At the DFT-HSE06 level, Y3BiSe2 in P-3m1 shows a calculated energy gap including spin-orbit interaction of 0.00 eV. At the DFT-r2SCAN level, MgPt2In2 in Pmmn shows a calculated energy gap including spin-orbit interaction of 0.00 eV.